DFT results

At the r2SCAN level, hexagonal Zr6CuP2 in P-62m shows an ε2^inter(3 eV) of 13 and an ε2^inter(5 eV) of 11.
At the HSE06 + SOC level, holes in BaCaTe4 in P4/nbm shows a thermopower at 900 K for a doping level of 1e+18 cm⁻³ of 234 μV/K, a thermopower at 900 K for a doping level of 1e+19 cm⁻³ of 341 μV/K and a thermopower at 900 K for a doping level of 1e+20 cm⁻³ of 166 μV/K.
According to r²SCAN+rVV10, CaAgScCl6 in P-31c has a size of the Cl NMR quadrupolar coupling CQ of 12.5 MHz and a highest zero-field quadrupole resonance frequency of the Cl nuclei of 7.15 MHz.
According to r2SCAN, monoclinic Hf2AuGa3 in Cm has an average atomic basin volume of hafnium from Bader analysis of 15.4 Å3, an average atomic basin volume of gold from Bader analysis of 23.1 Å3 and an average atomic basin volume of gallium from Bader analysis of 17.0 Å3.
At the r2SCAN level, BaGd2O4 in Pnma shows a mean linear CTE at 300 K of 10.1 ×10⁻⁶ K⁻¹, a mean coefficient of linear thermal expansion from 300 to 1000 K of 11.0 ×10⁻⁶ K⁻¹, a direction-averaged linear thermal expansivity at 300 K from a full quasi-harmonic calculation of 10.6 ×10⁻⁶ K⁻¹, an average Gruneisen parameter at 300 K of 1.55, a (∂P/∂T)_V at 300 K of 3.4 MPa/K and a relative volume increase due to zero-point motion of 0.56 % of volume.
At the HSE06 + SOC level, conduction-band electrons in 2H-AgInO2 in P63/mmc shows a largest ratio of power factor to scattering time at 300 K of 2.4 ×10¹⁰ W/(m K² s), a largest ratio of power factor to scattering time at 600 K of 6.7 ×10¹⁰ W/(m K² s) and a largest ratio of power factor to scattering time at 900 K of 13 ×10¹⁰ W/(m K² s).
According to r2SCAN, monoclinic La3Ni2Ga4 in C2/m has a volume of 21.8 Å³ per atom.
At the r2SCAN level, trigonal BiMgRuO6 in P-31c (at 600 K) shows a median phonon MFP for thermal transport of 12 nm, a median vg of heat-carrying phonons of 2.6 km/s and a median τ of heat-carrying phonons of 4.4 ps.